First-principles data

La3GeN in P4/mbm
functional: r2SCAN+rVV10
E_form: -1.08 eV atom⁻¹

monoclinic Sr2Ca2IBr7 in Cm
functional: PET-OMat-S+D3(BJ) (machine-learned potential)
E_form: -2.31 eV atom⁻¹

Ca6As3O2 in I4/mmm
functional: r2SCAN
E_form: -1.98 eV atom⁻¹

tetragonal Ti8Pd3Ag in P4/mmm
functional: r2SCAN
E_form: -0.34 eV atom⁻¹

LaInS2 in R-3m
functional: SCAN+rVV10
E_form: -1.66 eV atom⁻¹

6H-silicon carbide, initial space group P63mc
functional: WC
E_form: -0.26 eV atom⁻¹
lab value: formation enthalpy = -65.2 kJ/mol (6H, 298 K)

monoclinic BeCd3Zn6S10 in Pm
functional: HSE06
E_form: -0.86 eV atom⁻¹

rhombohedral Na2Li2PbSb2 in R-3m
functional: HSE06
E_form: -0.48 eV atom⁻¹

trigonal Sc3Pd2Ni in P-3m1
functional: r2SCAN+rVV10
E_form: -0.76 eV atom⁻¹

tetragonal phosphorus pentachloride in P4/nmm
functional: r2SCAN+D3(BJ)
E_form: -0.73 eV atom⁻¹
lab value: PCl5 (P4/n): formation enthalpy = -106 kcal/mol (relative to white phosphorus)

SrLaTe2 in R-3m
functional: r2SCAN+rVV10
E_form: -1.90 eV atom⁻¹

tetragonal Ag2GaAlS4 in I-4
functional: HSEsol
E_form: -0.77 eV atom⁻¹

YWN3 in Cmcm
functional: LDA
E_form: -1.31 eV atom⁻¹

Cs2TiI4 in Fmmm
functional: r2SCAN+U+rVV10
E_form: -1.45 eV atom⁻¹

monoclinic silicon dioxide in C2/m
functional: r2SCAN
E_form: -3.00 eV atom⁻¹
lab value: SiO2 (phase not stated): formation enthalpy = -910.9 kJ/mol (298 K)

NaAlSi in P-6m2
functional: GAM
E_form: 0.49 eV atom⁻¹

monoclinic C18H10I2N2 in P21/c
functional: LDA
remark: doubtful: it includes the strain energy of another functional's geometry
E_form: -0.03 eV atom⁻¹

cubic NaCu3TiSe4 in P-43m
functional: HSE06
E_form: -0.85 eV atom⁻¹

Bi4CoS7 in C2/m
functional: r2SCAN
E_form: -0.39 eV atom⁻¹

Ca2Mg3Au4 in P21/c
functional: r2SCAN
E_form: -0.70 eV atom⁻¹

Ba2Pd(AsO4)2 in C2/m
functional: r2SCAN+rVV10
E_form: -2.04 eV atom⁻¹

theta-CuGa2
functional: r2SCAN
E_form: -0.08 eV atom⁻¹

rhombohedral Ag2PdO3 in R3c
functional: r2SCAN
E_form: -0.32 eV atom⁻¹

VB3 in Amm2
functional: r2SCAN
E_form: -0.50 eV atom⁻¹